We ran r2SCAN on AsCrMn (P4/nmm) and found that its volume of the conventional unit cell is 96.60 Å³ and its number of atoms in the cell is 6.
We ran PET-MAD-S 1.6 (machine-learned potential) on Cd5HgSSe5 (P3m1) and found that its volume of the conventional unit cell is 340.7 Å³ and its number of atoms in the cell is 12.
When TaGe2 (P6222) is calculated with r2SCAN, the volume of the conventional unit cell is 144.3 Å³, the number of formula units Z is 3 and the volume per atom is 16.03 Å³.
We ran PBEsol on HSeY (P63/mmc) and found that its volume of the conventional unit cell (Z = 2) is 96.31 Å³.
When Sn2SeTe (R-3m) is calculated with PET-OMAD-S (machine-learned potential), the volume of the conventional unit cell (hexagonal axes, 12 atoms) is 343.0 Å³ and the volume per atom is 28.58 Å³.
We ran PET-MAD-S 1.6 (machine-learned potential) on CoSiTi (Pnma) and found that its volume of the conventional unit cell (12 atoms) is 153.5 Å³.
We ran r2SCAN on AlBe7Cu (I41md) and found that its volume of the conventional unit cell is 326.2 Å³ and its number of atoms in the cell is 36.
We ran PET-OMat-S (machine-learned potential) on Al5Co2Ta (I4/mmm) and found that its volume of the conventional unit cell (Z = 2) is 221.9 Å³.
We ran LDA on SSe3Sn5Te (R3m) and found that its volume of the conventional unit cell (hexagonal axes) is 781.7 Å³ and its number of atoms in the cell is 30.
When Mn5Ta4W (P4/mmm) is calculated with PET-OMat-S (machine-learned potential), the volume of the conventional unit cell (Z = 1) is 141.7 Å³.
When BrIS2Ta (P-1) is calculated with rVV10, the volume of the conventional unit cell (Z = 2) is 269.3 Å³ and the volume per atom is 26.93 Å³.
When Ga2InP2Sb (Imm2) is calculated with vdW-DF3-opt1, the volume of the conventional unit cell is 296.2 Å³ and the number of atoms in the cell is 12.
When corderoite (Hg3S2Cl2) (I213) is calculated with r2SCAN, the volume of the conventional unit cell (Z = 4) is 741.4 Å³.
We ran PBEsol on AgSe8W6 (R-3) and found that its volume of the conventional unit cell (hexagonal axes) is 891.9 Å³ and its number of formula units Z is 3.
We ran PET-OMAD-S (machine-learned potential) on Cd4HgS4Se (I-4m2) and found that its volume of the conventional unit cell (20 atoms) is 509.9 Å³.
When Fe3Ge2Sn (P6/mmm) is calculated with PET-OMat-S (machine-learned potential), the volume of the conventional unit cell (6 atoms) is 92.10 Å³.
We ran PET-OMAD-S (machine-learned potential) on BN3Sn4 (Pm-3m) and found that its volume of the conventional unit cell is 109.6 Å³ and its number of formula units Z is 1.
We ran PET-MAD-S 1.6 (machine-learned potential) on Ag2AlGaSe2Te2 (C2) and found that its volume of the conventional unit cell (16 atoms) is 442.1 Å³.
When B11C3N10 (P-6m2) is calculated with r2SCAN, the volume of the conventional unit cell (Z = 2) is 454.6 Å³.
We ran PBEsol on CsCl-type caesium auride and found that its volume of the conventional unit cell (2 atoms) is 72.46 Å³.
When Ta2MoO8 (Cmm2) is calculated with r2SCAN, the volume of the conventional unit cell is 305.1 Å³ and the number of atoms in the cell is 22.
When BaB2HfO6 (R-3) is calculated with PET-MAD-S 1.6 (machine-learned potential), the volume of the conventional unit cell (hexagonal axes, 30 atoms) is 390.4 Å³.
When orthorhombic palladium diselenide is calculated with B3LYP (remark: it relaxed far from the starting structure), the volume of the conventional unit cell is 488.4 Å³ and the number of atoms in the cell is 12.
When Mg2HgBN3 (I4/mmm) is calculated with PBEsol, the volume of the conventional unit cell is 337.0 Å³ and the number of atoms in the cell is 28.